Computed values

compound; space group; method; result
rock-salt potassium fluoride; -; PBE; "cell volume 159.4 Å³; number of atoms in the cell 8"
Be₅CaAs₄; P3̄m1; r2SCAN; "unit-cell volume 157.0 Å³; number of formula units Z 1"
aluminium selenide; Imm2; PBEsol; "volume of the conventional unit cell 245.6 Å³; number of formula units Z 2"
Al₂In₂P₃As; Cm; PW91; "volume of the conventional unit cell 392.8 Å³; number of formula units Z 2; volume per atom 24.55 Å³"
Th3CoPd2; P21/m; r2SCAN; unit cell volume (Z = 2) 281.2 Å³
TcMnF₆; R3̄; r2SCAN; cell volume V (hexagonal axes, Z = 3) 325.7 Å³
Hg₃CdS₃Te; P3m1; Stillinger-Weber (force field); "volume of the conventional unit cell 215.0 Å³; number of formula units Z 1"
rhenium tetraphosphide; Pbca; r2SCAN; "cell volume V 630.0 Å³; number of atoms in the cell 40; volume per atom 15.75 Å³"